DFT results

Within r2SCAN, Pd₃Pt₁₂Ga (space group No. 123) is found to have a formation energy relative to the convex hull of 8 meV per atom, a cohesive energy per atom of 5.34 eV atom⁻¹, an electronic density of states at the Fermi level N(E_F) of 1.34 per eV per atom, an unenhanced Sommerfeld coefficient γ of 50.7 mJ/(mol K²), a D_calc of 18.76 g/cm3 and a SOC-corrected formation energy of -0.127 eV atom⁻¹.